tetragonal FeRu4Ga3 (I4/mmm) was studied in r²SCAN, where its DOS at the Fermi level equals 0.70 per eV per atom.